cubic intermetallic Dy4Rh7Sn6 (space group Im-3m) by DFT-r2SCAN (remark: 4f moments left out) -> total spin moment per formula unit 0.00 μB
tetragonal intermetallic CrCo5Ga4 (space group P4/mmm) by DFT-PBEsol -> total spin moment per formula unit 3.62 μB